MnBr$_2$·2H$_2$O (Immm) by r²SCAN+rVV10 -> unit cell volume 249.8 Å³, number of formula units Z 2, volume per atom 13.88 Å³
Cu$_2$Hg$_3$Ga$_2$S$_2$Cl$_6$ (P-1) by HSEsol -> unit cell volume 433.1 Å³, number of atoms in the cell 15, volume per atom 28.87 Å³
Ag$_2$CuAl$_9$ (P4/mmm) by PBE -> unit cell volume 196.2 Å³, number of formula units Z 1
Rh$_3$Ir (Pm-3m) by LDA -> unit cell volume 53.69 Å³, number of formula units Z 1
Zn$_2$ScTi$_2$NbO$_{10}$ (Pbcm) by r2SCAN -> unit cell volume 771.8 Å³, number of atoms in the cell 64
Sr$_3$Rh$_2$Cu (R-3c) by r2SCAN -> unit cell volume (hexagonal axes, Z = 6) 965.9 Å³
LiAg$_4$Zn$_7$In$_4$Te$_{16}$ (I-4) by HSEsol -> unit cell volume 1936 Å³, number of atoms in the cell 64, volume per atom 30.25 Å³
Hg$_3$SnF$_6$ (C2/m) by B3LYP -> unit cell volume (20 atoms) 431.4 Å³
FeTi (Pm-3m) by EAM (force field) -> unit cell volume (2 atoms) 28.13 Å³
NbMo$_6$ (R-3) by MACE-MPA-0 (machine-learned potential) -> unit cell volume (hexagonal axes, 21 atoms) 336.4 Å³
CaSF (C2/m) by SOGGA -> unit cell volume 206.3 Å³, number of formula units Z 4
zinc-blende indium arsenide (F-43m) by MACE-MPA-0 (a learned potential that was trained on PBE), at its own relaxed structure and not DFT's -> unit cell volume (8 atoms) 237.8 Å³
arsenic monosulfide (AsS) (P6$_3$/mmc) by r²SCAN+D3(BJ) -> unit cell volume 73.42 Å³, number of formula units Z 2
Ta$_3$WAs$_4$ (C2) by r²SCAN+SOC -> unit cell volume (Z = 2) 272.2 Å³
Sn$_4$MgSe$_2$Te$_3$ (R3m) by r2SCAN -> unit cell volume (hexagonal axes, 30 atoms) 886.8 Å³
MnBeZn$_2$S$_4$ (I-42m) by PET-OMat-S (machine-learned potential) -> unit cell volume (Z = 2) 302.7 Å³, volume per atom 18.92 Å³
stillwellite-type lead borophosphate by r2SCAN -> unit cell volume 285.8 Å³, number of formula units Z 3, volume per atom 11.91 Å³
LaZn (Pm-3m) by LDA -> unit cell volume (2 atoms) 48.40 Å³, volume per atom 24.20 Å³
SrPbCu$_2$As$_2$ (P-3m1) by PET-OMat-S (machine-learned potential) -> unit cell volume (Z = 1) 133.8 Å³
ZrW$_2$ (Fd-3m) by MACE-MPA-0 (machine-learned potential) -> unit cell volume (24 atoms) 451.6 Å³
rock-salt aluminum arsenide (Fm-3m) by PBEsol -> unit cell volume (Z = 4) 145.0 Å³
Au$_2$GeP$_2$ (Cmcm) by PBE -> unit cell volume 404.9 Å³, number of atoms in the cell 20
Sc$_2$Ti$_2$O$_7$ (Fd-3m) by MACE-MPA-0 (machine-learned potential) -> unit cell volume (Z = 8) 959.3 Å³
wurtzite BeS (P63mc) by PBE -> unit cell volume (4 atoms) 58.06 Å³, volume per atom 14.52 Å³
NaCa2Si3O8(OH) (P-1) by r2SCAN -> unit cell volume (Z = 2) 382.7 Å³
K$_{14}$Cu$_{30}$Au$_{15}$ (P4/mmm) by r2SCAN -> unit cell volume (59 atoms) 1177 Å³
Ga$_2$AlAs$_2$Sb (P3m1) by PBE -> unit cell volume (6 atoms) 157.0 Å³
Li$_2$NbBiO$_6$ (R-3) by HSE06 -> unit cell volume (hexagonal axes, Z = 3) 330.8 Å³
Y2Co15Al2 (R-3m) by r2SCAN -> unit cell volume (hexagonal axes, 57 atoms) 733.0 Å³, volume per atom 12.86 Å³
Pb3Si3WO12 (R3) by CHGNet 0.3.0 (machine-learned potential) -> unit cell volume (hexagonal axes) 977.4 Å³, number of formula units Z 3
Ba$_2$CaPb$_3$O$_9$ (P-3m1) by SevenNet-0 (machine-learned potential) -> unit cell volume 241.9 Å³, number of atoms in the cell 15, volume per atom 16.13 Å³
Sr3Ru(CN)4 (P1) by r²SCAN+rVV10 -> unit cell volume 208.8 Å³, number of atoms in the cell 12